## Bi12ZnGa11O48 (space group Cmmm)
hybrid DFT (HSE06) results
conventional cell volume (144 atoms): 1682 Å³

## magnesium tantalate (MgTa₂O₆) (space group No. 44)
PBE0 results
conventional cell volume (18 atoms): 216.7 Å³

## LiBa₄Sb₃O₁₂ (space group No. 229)
DFT (r2SCAN) results
conventional cell volume: 559.2 Å³
number of atoms in the cell: 40
volume per atom: 13.98 Å³

## Al₃N₂Sb (space group No. 156)
DFT (LDA) results
conventional cell volume (6 atoms): 89.26 Å³